Computed values

Formula	Space group	Method	Worst-axis ρ<sub>0λ</sub> [×10⁻¹⁶ Ω m²]
IrBi4	I41/a	r2SCAN+rVV10	25.6